compound  method  remark  result
MoSeTe on PtS2  HSE06 with r²SCAN's spin-orbit shift  -  computed E_g(PtS2) 2.62 eV; computed E_g(MoSeTe) 1.59 eV
bilayer with MoS2 on top of HfSeS  HSE06 with r²SCAN's spin-orbit shift  -  computed E_g(HfSeS) 1.411 eV; computed E_g(MoS2) 2.074 eV
bilayer with PtSe2 on top of ZrNI  HSE06 with r²SCAN's spin-orbit shift  -  computed E_g(ZrNI) 1.168 eV; computed E_g(PtSe2) 1.741 eV
bilayer with BN on top of PdSe2  HSE06 with r²SCAN's spin-orbit shift  -  computed E_g(PdSe2) 2.25 eV; computed E_g(BN) 5.65 eV
WS2 on ZrSSe  HSE06 with r²SCAN's spin-orbit shift  -  computed E_g(ZrSSe) 1.38 eV; computed E_g(WS2) 2.04 eV
bilayer with HfNBr on top of CdPSe3  HSE06 with r²SCAN's spin-orbit shift  -  computed E_g(CdPSe3) 2.37 eV; computed E_g(HfNBr) 2.97 eV
bilayer with Mo0.25W0.75Se2 on top of WSSe  HSE06 with r²SCAN's spin-orbit shift  -  computed E_g(WSSe) 1.90 eV; computed E_g(Mo0.25W0.75Se2) 1.74 eV
WSeTe on SnSe2  HSE06 with r²SCAN's spin-orbit shift  unreliable, as it has next to no gap  computed E_g(SnSe2) 1.452 eV; computed E_g(WSeTe) 1.493 eV
bilayer with Mo0.75W0.25Te2 on top of MoSeTe  HSE06 with r²SCAN's spin-orbit shift  -  computed E_g(MoSeTe) 1.592 eV; computed E_g(Mo0.75W0.25Te2) 1.328 eV
bilayer with PtS2 on top of BiOI  HSE06 with r²SCAN's spin-orbit shift  -  computed E_g(BiOI) 2.01 eV; computed E_g(PtS2) 2.62 eV
bilayer with MoSSe on top of MoSe2  HSE06 with r²SCAN's spin-orbit shift  -  computed E_g(MoSe2) 1.795 eV; computed E_g(MoSSe) 1.938 eV
bilayer with PtSeTe on top of HfNI  HSE06 with r²SCAN's spin-orbit shift  -  computed E_g(HfNI) 1.367 eV; computed E_g(PtSeTe) 1.131 eV